Calculated properties

SnO (Pmn21); rVV10 (remark: without LO-TO splitting); top optical phonon: 460 cm⁻¹
CeC3O6H3 (R3m), neutral H interstitial, 26-atom cell; PBEsol; largest shift of a host atom: 0.298 Å
orthorhombic ZrOsP (Pnma); r²SCAN; resistivity times mean free path along worst axis: 23.4 ×10⁻¹⁶ Ω m²
4H-silicon carbide (P63mc), complex formed by interstitial H and an As atom occupying a Si lattice site (H_i–As_Si); r²SCAN; binding energy (positive if they attract) (As_Si(+1) + H_i(+1) → As_Si–H_i(+2)): -0.35 eV; binding energy (positive if they attract) (As_Si(+1) + H_i(-1) → As_Si–H_i(0)): 0.42 eV
PtTeS/Mo0.25W0.75Te2 heterobilayer; r2SCAN+rVV10 (remark: unreliable, as it has next to no gap); binding energy: 18.0 meV/Å²; spacing: 3.49 Å; interface dipole: 0.632 eV
tetragonal Ti4WCo3 (P4/mmm); BEEF-vdW; density of states within about 0.2 eV of the Fermi level: 0.997 states/eV per atom
triclinic CsCd (P-1); r2SCAN+rVV10, from the Fermi surface; mean plasma frequency: 1.73 eV
hexagonal CoRh3 (P63/mmc); r²SCAN; site moments (Co): 2.28 μB; site moments (Rh): 0.59 μB
rhombohedral IrTe6Br3 (R-3c), at 300 kelvin; r2SCAN+rVV10; median speed (heat carriers along the worst direction): 0.87 km/s; median lifetime (heat carriers along the worst direction): 21 ps
B20 PtAl, ε_biax = +0.8% in the (111) plane; CHGNet 0.3.0 (machine-learned potential); volume: 15.0 Å³ per atom
LaPd3Pt2 (P6/mmm); r²SCAN; absorption of a small sphere in water (400 to 700 nm): 14 μm²/μm³; absorption of a small sphere in water (700 to 1350 nm): 3.6 μm²/μm³
tetragonal Lu2Mg3Ti2GeO12 (I41/acd); r2SCAN with the gap of HSE06, with independent particles; highest principal long-wave refractive index: 1.92; energy of the single oscillator that stands for its dispersion: 10.2 eV
Ba4Sb2O(001) (I4/mmm) on a cesium hexachloroplumbate(IV) (100) (Fm-3m) substrate; r2SCAN+rVV10 with HSE06 band edges; valence offset (film less substrate): 2.13 eV; conduction offset (film less substrate): 0.665 eV
BaAu2Te2 (I41/amd), holes; HSE06 + SOC; Seebeck coefficient at 600 K (doping 1e+18 per cm³): 590 μV/K; Seebeck coefficient at 600 K (doping 1e+19 per cm³): 393 μV/K; Seebeck coefficient at 600 K (doping 1e+20 per cm³): 206 μV/K; Seebeck coefficient at 600 K (doping 1e+21 per cm³): 64 μV/K
orthorhombic ordered Zr0.5Ti0.5Nb7 (Cmmm); r²SCAN; unscreened plasma energy of free electrons: 6.13 eV; least unscreened plasma energy over polarisations: 5.32 eV; lowest plasmon: 10.53 eV; plasmonic quality −ε1/ε2 at 633 nm: 0.29; sunlight absorbed by an opaque piece: 30 %; daylight through a 10 nm film: 25 %
monoclinic C14H10N2O4W (C2/c); r2SCAN+rVV10; electrons per atom (filled shells, C 2p): 2.5; band centre from the valence band top (filled shells, C 2p): -5.72 eV; electrons per atom (filled shells, O 2p): 4.5; band centre from the valence band top (filled shells, O 2p): -6.47 eV
orthorhombic K2Ni3Te4 (Fmmm); r2SCAN+rVV10; electrons per atom (filled shells, K 3p): 6.0; band centre from the valence band top (filled shells, K 3p): -15.15 eV; electrons per atom (filled shells, Ni 3d): 9.0; band centre from the valence band top (filled shells, Ni 3d): -1.79 eV; electrons per atom (filled shells, Te 5s): 1.8; band centre from the valence band top (filled shells, Te 5s): -11.84 eV
hexagonal La2NiPdAs2 (P-6m2); r²SCAN; unscreened plasma energy of free electrons: 1.92 eV; least unscreened plasma energy over polarisations: 0.91 eV; lowest plasmon: 13.92 eV; sunlight absorbed by an opaque piece: 55 %; daylight through a 10 nm film: 29 %; width of hyperbolic range: 0.15 eV
monoclinic C6H2Cl2O4 (P21/c), ε_biax = +2% in the (001) plane; DD-r2SCANH; computed smallest direct gap: 3.469 eV
orthorhombic TiTaIrRu5 (Pmm2), at the lattice parameters of TiTaIrCo5; PBEsol; density of states within about 0.2 eV of the Fermi level: 0.903 states/eV per atom; shear modulus (Hill average): 238.9 GPa; Young's modulus (Hill average): 634.0 GPa; Poisson's ratio (Hill average): 0.327; longitudinal speed of sound in a polycrystal: 7.565 km/s; transverse speed of sound in a polycrystal: 3.835 km/s
monoclinic NaUBrCl4 (C2/m); r2SCAN+U; energy above hull: 40 meV/atom; density: 3.16 g/cm³
Hf6InGaN (P3m1); r2SCAN-L; volume: 18.9 Å³ per atom
tetragonal MgMn5S8 (I-4m2); HSE06; computed band gap: 0.00 eV
GdFe3Be2 (P6/mmm); r²SCAN; shear modulus: 65 GPa; Young's modulus: 163 GPa